| Crystal | Symmetry | Theory | Result |
|---|---|---|---|
| HfTa2Te6 | C2/m | r2SCAN+D3(BJ) | cell volume (Z = 2) 504.1 Å³ |
| AlC4CoMn2 | C2 | MACE-MPA-0 (machine-learned potential) | cell volume 161.6 Å³; number of atoms in the cell 16 |